When YScAl₂O₆ in Pmc2₁, #26 is calculated with DFT-r2SCAN, the mass density is 4.83 g/cm³ and the cohesive energy (E_coh) is 6.82 eV atom⁻¹.
We ran DFT-r2SCAN on Sr₃TeO₄Br₂ in Amm2, #38 and found that its mass density is 4.75 g/cm³, its energy above the convex hull of competing phases is -3 meV/atom and its cohesive energy (E_coh) is 4.62 eV atom⁻¹.
When CuTlInGa₃ in P4/nmm, #129 (without spin polarization) is calculated with DFT-r2SCAN, the mass density is 7.87 g/cm³, the cohesive energy (E_coh) is 2.83 eV atom⁻¹ and the density of states at the Fermi level is 0.317 per eV per atom.
When CoAlV2O8 in Cm (no spin) is calculated with DFT-r2SCAN, the mass density is 4.12 g/cm³ and the cohesive energy (E_coh) is 5.76 eV atom⁻¹.
We ran r²SCAN+rVV10 on Pd₂SeSCl₂ in Cm, #8 and found that its mass density is 5.03 g/cm³ and its cohesive energy (E_coh) is 3.41 eV atom⁻¹.
When La₄AsP₂ in I4̄2d, #122 is calculated with DFT-r2SCAN, the mass density is 6.12 g/cm³, the cohesive energy (E_coh) is 5.16 eV atom⁻¹ and the density of states at the Fermi level is 1.09 per eV per atom.
We ran BEEF-vdW on SrTeO3 in Ama2 and found that its mass density is 4.96 g/cm³. In the lab, SrTeO3 (phase not stated) shows a density of 4.82 g/cm³.
We ran r²SCAN+U on CeCu₃Co₄O₁₂ in Im3̄, #204 and found that its mass density is 6.89 g/cm³, its energy above the convex hull of competing phases is 28 meV/atom and its density of states at the Fermi level is 0.35 per eV per atom.